Calculated properties

Y2FeCrO6 (P21/c), (10-1) surface, outermost layer O, subsurface 2 O and Y by r2SCAN+U → outward displacement of the outermost O atoms relative to the slab centre -1.41 angstrom